DFT results

- orthorhombic tungsten diphosphide (021)/cubic zinc sulfide (110) junction: r2SCAN+rVV10 (remark: this method failed a lab check: work of separation) separation work 0.61 J/m^2
- monoclinic magnesium metavanadate (001)/tetragonal Ga2AsP (100) [zincblende (110)] junction: r2SCAN+rVV10 separation work 0.481 J/m^2, minimum interfacial distance 1.97 Å, interfacial dipole -0.0120 eV